| Compound | Symmetry | Theory | Temperature coefficient of the band gap at 300 K [meV/K] | Zero-point renormalisation (ZPR) of E$_{g}$ [meV] | Band-gap renormalisation ΔE$_{g}$ at T = 300 K [meV] | E$_{g}$(300 K) − E$_{g}$(0 K) [meV] | Average ion-clamped dielectric constant |
|---|---|---|---|---|---|---|---|
| orthorhombic AgCsSe$_{4}$ | #19 | DFT-r2SCAN | -0.95 | -115 | -333 | -218 | 6.40 |